According to PET-OMat-S (machine-learned potential), Ag2ScSn [P4/mmm] has a minimum optical phonon frequency ω_min at the Γ point (imaginary modes negative) of 72.51 1/cm.
At the HSE06 level, Cu2CdSiSe4 [Pmn21] ([100] axis strained by +2%, remaining dimensions unchanged) shows a minimum optical phonon frequency ω_min at the Γ point (imaginary modes negative) of 43.90 1/cm.
According to PET-OMat-S (machine-learned potential), Ti4WIr3 [I4/mmm] has a minimum optical phonon frequency ω_min at the Γ point (imaginary modes negative) of 107.3 1/cm.
According to r²SCAN, Nb2Pd [I4/mcm] has a minimum optical phonon frequency ω_min at the Γ point (imaginary modes negative) of 77.87 1/cm.
According to PBEsol, CeCuGe [P63/mmc] (-1.6% (0001) biaxial strain) has a minimum optical phonon frequency ω_min at the Γ point (imaginary modes negative) of 58.10 1/cm.
At the PBEsol level, Y2ScZn [P4mm] shows a minimum optical phonon frequency ω_min at the Γ point (imaginary modes negative) of 102.3 1/cm, a 300 K lattice-scattering resistivity in the basal plane of 62.58 μΩ cm, an e-ph resistivity at 300 K (I ∥ c) of 131.2 μΩ cm, an electron-phonon interaction constant lambda of 0.448 and an electron mean free path (EMFP) at 300 K of 2.795 nm.
At the PBEsol level, ilmenite cadmium metastannate shows a minimum optical phonon frequency ω_min at the Γ point (imaginary modes negative) of 102.7 1/cm.
At the PBEsol level, Ag2Ni3In [R-3m] shows a minimum optical phonon frequency ω_min at the Γ point (imaginary modes negative) of 49.19 1/cm, an e-ph resistivity at 300 K (I ∥ c) of 22.28 μΩ cm, an electron-phonon interaction constant lambda of 0.283 and an electron mean free path (EMFP) at 300 K of 5.688 nm.